Simulation summary

## FrCuF3 (I4/mcm, tetragonal)
PET-MAD-S 1.6 (machine-learned potential) results
cell volume V: 346.7 Å³
number of formula units Z: 4